Computed values

Compound & Symmetry & Theory & Result \\
\hline
CaAuZn & Pnma, #62 & DFT (r2SCAN) & volume of the unit cell 252.8 Å³; number of formula units Z 4 \\
In₇AlAs₈ & F4̄3m, #216 & r²SCAN+rVV10 & unit cell volume 1752 Å³; number of formula units Z 4 \\
Y₄Fe₇Ge₆ & Im3̄m, #229 & DFT (r2SCAN) & volume of the conventional unit cell 579.7 Å³; number of formula units Z 2 \\
C4H8K2N4NiO10 & P21/c & r²SCAN+U+rVV10 & unit cell volume 562.0 Å³; number of formula units Z 2 \\
W₂RuPt & Cmmm, #65 & hybrid DFT (HSE06) & unit cell volume (8 atoms) 118.3 Å³ \\
Ti4WCu3 & P4/mmm & DFT (PBEsol) & unit cell volume (8 atoms) 115.8 Å³ \\
Hf₃SiO₈ & I4̄2m, #121 & DFT (PBEsol) & volume of the unit cell (24 atoms) 251.5 Å³ \\
cobalt monotelluride & P6₃/mmc, #194 & optB86b-vdW & unit cell volume (4 atoms) 69.00 Å³ \\
Ba3Pd3In8 & Immm & DFT (r2SCAN) & unit cell volume (Z = 2) 755.2 Å³; volume per atom 26.97 Å³ \\
GaAlSb₂ & R3m, #160 & PET-OMAD-S (machine-learned potential) & unit cell volume (hexagonal axes) 350.3 Å³; number of formula units Z 3; volume per atom 29.19 Å³ \\
spinel cobaltosic oxide & - & optB88-vdW & unit cell volume (56 atoms) 528.6 Å³; volume per atom 9.440 Å³ \\
Gd₂Te₄SO₁₄ & P1̄, #2 & DFT (r2SCAN) & unit cell volume (Z = 2) 619.9 Å³ \\
Na3V2NiO6 & P-1 & PBE+U & volume of the conventional unit cell (Z = 1) 129.1 Å³ \\
cubic Laves phase YCo2 & Fd-3m & DFT (r2SCAN) & conventional cell volume 369.8 Å³; number of formula units Z 8 \\
Y₂NiAuC & P4/mmm, #123 & MACE-MPA-0 (machine-learned potential) & cell volume 92.64 Å³; number of atoms in the cell 5 \\
K2CoSi2O6 & C2221 & PBE+U & cell volume V (Z = 4) 661.8 Å³ \\
Mg₄V₆N₁₂Te & I4̄3m, #217 & DFT (r2SCAN) & unit-cell volume (Z = 2) 713.5 Å³; volume per atom 15.51 Å³ \\
ordered AgIn₀.₅Ga₀.₅S₂ & I4̄, #82 & r²SCANh & unit cell volume 368.0 Å³; number of atoms in the cell 16 \\
SrBiO(BO3) & P21/c & DFT (r2SCAN) & volume of the conventional unit cell 403.2 Å³; number of formula units Z 4 \\
Sr₄FeO₅ & Immm, #71 & r²SCAN+U & unit-cell volume (Z = 2) 319.2 Å³; volume per atom 15.96 Å³ \\
Hf₃Mo₃Ge₂As & P6̄2m, #189 & DFT (r2SCAN) & volume of the unit cell 152.8 Å³; number of formula units Z 1 \\
Lu₂Ga & I4/mmm, #139 & hybrid DFT (HSE06) & conventional cell volume 147.6 Å³; number of atoms in the cell 6 \\
Co2Ni & P-3m1 & DFT (r2SCAN) & volume of the conventional unit cell 31.86 Å³; number of formula units Z 1 \\
Ta2WB6 & R-3m & hybrid DFT (HSE06) & unit cell volume (hexagonal axes, Z = 3) 242.3 Å³ \\